Q: What does hybrid DFT (HSE06) give for Cu4TiTe4 (P-43m)?
A: The cell volume V is 218.8 Å³, the number of atoms in the cell is 9 and the volume per atom is 24.31 Å³.

Task: estimate the r2SCAN+rVV10 result for K3BiBr6 (P21/c).
Answer: cell volume V 704.0 Å³ and number of formula units Z 2

Task: estimate the DFT (r2SCAN) result for K2NbAs2 (No. 72).
Answer: cell volume V 643.0 Å³ and number of atoms in the cell 20

Q: What does DFT (PBEsol) give for TiNbSi4 (F222)?
A: The cell volume V (24 atoms) is 338.2 Å³ and the volume per atom is 14.09 Å³.

Q: What does DFT (r2SCAN) give for In4Cu4BiSb3 (No. 215)?
A: The cell volume V is 270.4 Å³, the number of formula units Z is 1 and the volume per atom is 22.53 Å³.

Task: estimate the PBEsol+D3(BJ) result for CuInI4 (No. 12).
Answer: cell volume V (Z = 2) 361.6 Å³

Q: What does DFT (r2SCAN) give for pyrite-type palladium pernitride?
A: The cell volume V (Z = 4) is 126.1 Å³.

Task: estimate the r2SCAN+D3(BJ)-ATM result for Tl6Si5 (No. 167).
Answer: cell volume V (hexagonal axes) 1676 Å³ and number of atoms in the cell 66

Task: estimate the DFT (r2SCAN) result for SrY2InO (No. 123).
Answer: cell volume V 117.4 Å³ and number of atoms in the cell 5

Q: What does BLYP give for Sc3Mn2Pd (P4/mmm) (remark: doubtful)?
A: The cell volume V is 109.0 Å³, the number of formula units Z is 1 and the volume per atom is 18.17 Å³.

Q: What does DFT (r2SCAN) give for Na4RhPu3S8 (R-3m)?
A: The cell volume V (hexagonal axes) is 1063 Å³, the number of atoms in the cell is 48 and the volume per atom is 22.14 Å³.

Task: estimate the r2SCAN+D3(BJ) result for HfTi2S3Se2Te (No. 8).
Answer: cell volume V 407.5 Å³ and number of formula units Z 2